Calculated properties

Calculations on Ir2Cd3 [P-3m1] with BEEF-vdW yield a unit cell volume of 102.1 Å³, a number of formula units Z of 1 and a volume per atom of 20.41 Å³. Calculations on BaVTeO6 [P-31c] with r²SCAN+U yield a cell volume V (18 atoms) of 268.6 Å³. With r²SCAN+rVV10, we obtain for norsethite barium magnesium carbonate [R-3c] a unit cell volume (hexagonal axes, Z = 6) of 719.4 Å³. With r2SCAN, we obtain for Ti4Al [I4/mmm] a cell volume of 169.6 Å³ and a number of formula units Z of 2. Calculations on CsMo2I2Br5 [I4_1/amd] with r²SCAN+U+rVV10 yield a unit cell volume (Z = 4) of 1314 Å³. Calculations on Zr6HfAl [P-6m2] with optB88-vdW yield a cell volume V of 176.3 Å³ and a number of atoms in the cell of 8. Calculations on RbAg3BrICl2 [P4/mmm] with PBEsol yield a volume of the unit cell of 215.1 Å³ and a number of atoms in the cell of 8. With r2SCAN, we obtain for Cu8Ge [I4/mmm] a cell volume V of 213.6 Å³, a number of formula units Z of 2 and a volume per atom of 11.87 Å³. Calculations on GeTi2C2Sn [P3m1] with PET-MAD-S 1.6 (machine-learned potential) yield a volume of the conventional unit cell of 100.4 Å³, a number of formula units Z of 1 and a volume per atom of 16.73 Å³. With PET-OMat-S (machine-learned potential), we obtain for LaRu2GeSi [I4mm] a volume of the unit cell of 184.8 Å³, a number of formula units Z of 2 and a volume per atom of 18.48 Å³. With HSE06, we obtain for SrW2Si2C [P4/mmm] a cell volume V of 98.29 Å³ and a number of atoms in the cell of 6. Calculations on In2SeS [P-3m1] with PBE+D3(BJ) yield a conventional cell volume (8 atoms) of 222.1 Å³.